With r2SCAN meta-GGA, we obtain for Ni3IrSb8 (space group P2/m) (remark: metallic, and in good metals electrons carry most of the heat) a Pugh's ratio B/G of 2.01, a v_l of 4.45 km/s, a sound velocity v_T (shear mode) of 2.43 km/s, a v_m of 2.71 km/s, a T_D of 290 K and a minimum phonon thermal conductivity of 0.67 W/mK.
With r2SCAN meta-GGA, we obtain for Hf2WGa2 (space group P4/mbm) a B_0 of 166 GPa.
With WC, we obtain for a neutral O interstitial in ScPd5In4 (space group P4/mmm) (40-atom cell) a density of states within about 0.4 eV of the Fermi energy of 0.389 states/eV per atom.
Calculations on RaSn2Cl6 (space group C2/m) with HSE06 hybrid DFT yield a calculated minimum direct band gap of 3.98 eV, a calculated band gap with SOC of 3.91 eV and a calculated minimum direct band gap with spin-orbit coupling of 3.93 eV.